First-principles data

Crystal  Space group  Method  Result
Ga3MnSc3Ge2  P-62m  r2SCAN  conventional cell volume 156.0 Å³; number of atoms in the cell 9; volume per atom 17.33 Å³
CrVMoTiC2  P4mm  vdW-DF3-opt1  conventional cell volume 65.99 Å³; number of formula units Z 1
AlMgSr2N3  C2/c  r2SCAN  conventional cell volume (Z = 8) 845.6 Å³
Al2GaPAs2  I-4m2  MACE-MPA-0 (machine-learned potential)  conventional cell volume 270.4 Å³; number of atoms in the cell 12; volume per atom 22.53 Å³
Au8Mg  I4/mmm  MACE-MPA-0 (machine-learned potential)  conventional cell volume (18 atoms) 323.9 Å³
B2 RuHf  Pm-3m  PBEsol  conventional cell volume 32.85 Å³; number of formula units Z 1
Sc2PdAu  P4/mmm  HSE06  conventional cell volume 75.03 Å³; number of formula units Z 1
NbTi2  P-3m1  r2SCAN  conventional cell volume 52.80 Å³; number of atoms in the cell 3
Sb2GaP3  Imm2  PBEsol  conventional cell volume (12 atoms) 254.7 Å³
barium disulfide  I4/mcm  r2SCAN  conventional cell volume 332.3 Å³; number of atoms in the cell 12; volume per atom 27.69 Å³
indium orthovanadate  Cmmm  MACE-MPA-0 (machine-learned potential)  conventional cell volume 140.8 Å³; number of formula units Z 2; volume per atom 11.74 Å³
Na4LiSc3F14  C2/m  r2SCAN  conventional cell volume 583.9 Å³; number of formula units Z 2; volume per atom 13.27 Å³